Calculated properties

| Compound | Space group | Method | Intraband plasma frequency [eV] | Square root of the mean-square Fermi velocity [×10⁵ m/s] | ρλ [×10⁻¹⁶ Ω m²] | Minimum plasma frequency [eV] | Maximum Drude plasma frequency [eV] | ρλ product along the best axis [×10⁻¹⁶ Ω m²] |
|---|---|---|---|---|---|---|---|---|
| Ag9 Au1 Pd2 | P$\bar{1}$, no. 2 | r²SCAN | 6.91 | 10.5 | 11.1 | 6.69 | 7.11 | 10.6 |
| As1 Ca1 Pd1 | P$\bar{6}$m2, no. 187 | r²SCAN | 5.24 | 7.29 | 13.7 | 3.49 | 5.92 | 11.7 |
| Ni2 P2 V1 | P$\bar{3}$m1, no. 164 | r²SCAN | 3.43 | 2.80 | 12.9 | 3.30 | 3.68 | 11.7 |
| Al2 Cu3 Ni1 Zr2 | P3m1, no. 156 | r²SCAN | 2.97 | 3.84 | 23.0 | 1.78 | 3.42 | 18.1 |